DFT results

When Mg₄P₆N₁₂Te in I4̄3m, #217 (temp. 600 K) is calculated with r2SCAN meta-GGA, the isotopically pure lattice thermal conductivity is 11 W/(m K), the isochoric heat capacity is 2.69 MJ/(m³ K), the heat capacity weighted anharmonic linewidth percent of frequency is 1.4 and the cubic forces at classical thermal displacements percent of harmonic is 16.

We ran r²SCAN+U on Co₄B₆O₁₃ in I4̄3m, #217 (temp. 300 K) and found that its isotopically pure lattice thermal conductivity is 38 W/(m K), its isochoric heat capacity is 2.53 MJ/(m³ K) and its cubic forces at classical thermal displacements percent of harmonic is 11.